First-principles data

[DFT-HSE06] In6MoO12 (indium molybdenum oxide) in R-3: cell volume per atom = 12.2 Å³/atom
[DFT-r2SCAN] Hf2CoAl8 in P4/mmm: elastic tensor component C11 = 233 GPa, elastic tensor component C12 = 56.5 GPa, elastic tensor component C13 = 65.1 GPa, elastic tensor component C33 = 240 GPa, elastic tensor component C44 = 78.4 GPa, elastic tensor component C66 = 77.6 GPa
[DFT-r2SCAN] Sr2(SO3)(SO4) in Cm: shear modulus G = 18.0 GPa, modulus of elasticity = 46.5 GPa, Poisson coefficient = 0.29, theoretical density = 3.54 g/cc, B = 35.9 GPa, universal anisotropy index (5G_V/GR + KV/KR − 6) = 6.6
[DFT-r2SCAN] Sr4GeN4 in P21/c: elastic tensor component C11 = 133 GPa, elastic tensor component C12 = 52.7 GPa, elastic tensor component C13 = 59.4 GPa, elastic tensor component C22 = 133 GPa, elastic tensor component C23 = 26.3 GPa, elastic tensor component C33 = 112 GPa
[HSE06 + spin-orbit coupling] La3PdGa5O14 in P321, holes (remark: The holes are so heavy that they may hop rather than move in bands, which the calculation assumes): 300 K Seebeck coefficient when doped to 1e+18 carriers per cubic centimeter = 726 uV/K, 300 K Seebeck coefficient when doped to 1e+19 carriers per cubic centimeter = 527 uV/K, 300 K Seebeck coefficient when doped to 1e+20 carriers per cubic centimeter = 331 uV/K, 300 K Seebeck coefficient when doped to 1e+21 carriers per cubic centimeter = 151 uV/K
[DFT-r2SCAN] K3Sm(PO4)2 in P21/m: bulk modulus divided by modulus of rigidity = 1.97, longitudinal sound velocity = 5.09 km s⁻¹, transverse elastic wave velocity vt = 2.80 km s⁻¹, average speed of sound = 3.12 km s⁻¹, Debye temperature = 384 K, theoretical minimum κL = 1.0 W/mK
[DFT-HSE06] Mg2Cd2HgSeTe4 in Cm, biaxially strained by -1% in the (010) plane: lowest optical phonon frequency at Γ (imaginary shown as negative) = 22.95 1/cm
[r²SCAN+rVV10 with HSE06 band edges] Cmc21 ZrGeTe4(010) on I41/a SrMoO4(001): valence band offset (ZrGeTe4 relative to SrMoO4) = 3.35 eV, conduction band offset (ZrGeTe4 relative to SrMoO4) = -1.19 eV
[a dielectric-dependent hybrid + spin-orbit coupling] KNbO3/Ba0.5Sr0.5HfO3 grown on BaSn0.5Ti0.5O3(001): valence band offset (KNbO3 relative to Ba0.5Sr0.5HfO3) = 0.544 eV, calculated Eg(KNbO3) = 2.772 eV, calculated Eg(Ba0.5Sr0.5HfO3) = 5.998 eV
[DFT-r2SCAN] LaScPt2 intermetallic in Amm2: abs(CQ) for Sc = 4.18 MHz, max. NQR freq. (Sc) = 0.893 MHz
[r²SCAN with HSE06's shift] amorphous silicon magnesium oxynitride (Mg/(Si+Mg) = 0.18, N/(N+O) = 0.14) (remark: a learned potential made the glass): calculated Tauc band gap = 6.116 eV, RI at 633 nm = 1.589
[DFT-r2SCAN] Ti2ReB3 (titanium rhenium boride) in Pnma: magnetic moment = 0.00 μB per atom
[r²SCAN+rVV10 with HSE06 band edges] CdGaSbS in R3m, F substituting for S, at the chemical potential limit most favorable to the defect: defect formation enthalpy with the Fermi energy at midgap = 1.35 eV
[DFT-HSE06] SnPbMg2Se2Te2 in P3m1: lattice parameter along the a axis = 4.258 Å, lattice parameter c = 16.29 Å, theoretical density = 5.114 g/cc, mean distance to the closest neighbouring atom = 2.762 Å, minimum distance from Mg to its nearest neighbors = 2.567 Å, largest Mg–ligand distance in the first coordination shell = 2.928 Å
[DFT-r2SCAN] TiTaIr2 intermetallic in P4/mmm: shear modulus G = 111 GPa, modulus of elasticity = 294 GPa, Poisson coefficient = 0.32, theoretical density = 16.6 g/cc, B = 273 GPa, universal anisotropy index (5G_V/GR + KV/KR − 6) = 0.36
[DFT-PBEsol] Ba4PtP (barium platinum phosphide) in P2/m: electronic DOS in a window of about ±0.2 eV centered on the Fermi energy = 0.677 states/eV per atom, Voigt–Reuss–Hill shear modulus = 5.02 GPa, Young's modulus E in the Hill approximation = 13.45 GPa, Hill-averaged Poisson ratio = 0.340, longitudinal wave velocity of the polycrystalline aggregate = 2.096 km s⁻¹, polycrystalline transverse sound velocity = 1.033 km s⁻¹